hybrid DFT (HSE06) predicts that ZrTaSn2S8 (space group C2/m) has a unit cell volume (Z = 2) of 567.8 Å³.

DFT (r2SCAN) predicts that tetragonal SrCa2YRh (space group No. 123) has a unit cell volume of 175.6 Å³ and a number of formula units Z of 1.

DFT (r2SCAN) gives Sc3ZrN4 (space group I4/mmm) a unit cell volume of 184.2 Å³ and a number of atoms in the cell of 16.

DFT (r2SCAN) predicts that orthorhombic Ga2GeO5 (space group No. 63) has a unit cell volume of 342.1 Å³ and a number of formula units Z of 4.

DFT-PBE gives orthorhombic NbMoO4 (space group No. 65) a unit cell volume of 138.9 Å³, a number of formula units Z of 2 and a volume per atom of 11.58 Å³.

r2SCAN+rVV10 predicts that TlBF4 (space group C2/c) has a unit cell volume (24 atoms) of 343.9 Å³.

DFT-PBEsol gives monoclinic Ba3Sr5Pb16 (space group No. 6) a unit cell volume of 805.2 Å³ and a number of formula units Z of 1.

PET-OMat-S (machine-learned potential) gives tetragonal Cu4CdCaSn2S8 (space group No. 111) a unit cell volume (16 atoms) of 355.1 Å³.

hybrid DFT (HSE06) gives tetragonal LaPdGa2Si (space group No. 107) a unit cell volume (10 atoms) of 194.0 Å³ and a volume per atom of 19.40 Å³.

PET-OMat-S (machine-learned potential) gives orthorhombic Ba2SrCaS4 (space group No. 65) a unit cell volume of 479.8 Å³ and a number of formula units Z of 2.

r2SCAN0 gives tetragonal Ba2BeF6 (space group No. 139) a unit cell volume of 244.6 Å³ and a number of atoms in the cell of 18.

PET-MAD-S 1.6+D3(BJ) (machine-learned potential) predicts that AlN has a unit cell volume of 41.21 Å³ and a number of atoms in the cell of 4.

DFT-PBE gives ZrTi2N3 (space group P-3m1) a unit cell volume (Z = 1) of 62.71 Å³ and a volume per atom of 10.45 Å³.

DFT (r2SCAN) gives orthorhombic NaVN2 (space group No. 64) a unit cell volume of 465.0 Å³, a number of formula units Z of 8 and a volume per atom of 14.53 Å³.

DFT (r2SCAN) predicts that trigonal KNaSiF6 (space group No. 150) has a unit cell volume (Z = 3) of 393.9 Å³.

DFT (r2SCAN) gives RuAl2 (space group Fddd) a unit cell volume of 329.9 Å³ and a number of atoms in the cell of 24.

DFT (r2SCAN) predicts that tetragonal TiSnO4 (space group No. 113) has a unit cell volume (Z = 2) of 135.1 Å³.

rigid-ion Morse (force field) predicts that tetragonal CaTiO3 perovskite has a unit cell volume (Z = 4) of 225.6 Å³ and a volume per atom of 11.28 Å³.

DFT-PBEsol gives orthorhombic RuCoNiCu2Al5 (space group No. 38) a unit cell volume (Z = 2) of 247.4 Å³.

MACE-MPA-0 (machine-learned potential) gives orthorhombic NbTa (space group No. 65) a unit cell volume (4 atoms) of 73.27 Å³.

GAM gives orthorhombic Pd4AgGa (space group No. 65) a unit cell volume (12 atoms) of 193.7 Å³.

hybrid DFT (HSE06) gives orthorhombic TaGe (space group No. 65) a unit cell volume of 145.1 Å³, a number of atoms in the cell of 8 and a volume per atom of 18.14 Å³.

DFT (r2SCAN) predicts that tetragonal Sc2Ti2BiSb (space group No. 107) has a unit cell volume (12 atoms) of 263.4 Å³ and a volume per atom of 21.95 Å³.

r2SCANh gives monoclinic Mg7Hg8AlO16 (space group No. 12) a unit cell volume of 825.6 Å³ and a number of formula units Z of 2.

SevenNet-l3i5 (machine-learned potential) predicts that cubic SrGeS3 (space group No. 221) has a unit cell volume of 113.7 Å³ and a number of atoms in the cell of 5.

DFT-PBE predicts that Be3CO2N2 (space group P-4m2) has a unit cell volume of 52.24 Å³, a number of formula units Z of 1 and a volume per atom of 6.530 Å³.

PBE+D3(BJ) gives monoclinic NiIrCl6 (space group No. 5) a unit cell volume of 345.1 Å³ and a number of atoms in the cell of 16.

DFT (r2SCAN) predicts that Cu3Au-type VPt3 has a unit cell volume (4 atoms) of 59.29 Å³ and a volume per atom of 14.82 Å³.

DFT-PBEsol predicts that monoclinic Sc5S6 (space group No. 12) has a unit cell volume of 402.4 Å³, a number of formula units Z of 2 and a volume per atom of 18.29 Å³.

MACE-MPA-0 (machine-learned potential) predicts that tetragonal YMn2GeSi (space group No. 107) has a unit cell volume (Z = 2) of 163.6 Å³.

vdW-DF3-opt1 predicts that CaMgSc4In6 (space group C2/m) has a unit cell volume of 542.7 Å³ and a number of formula units Z of 2.

PBE0 predicts that hexagonal LuCo3B2 (space group No. 191) has a unit cell volume (6 atoms) of 64.32 Å³.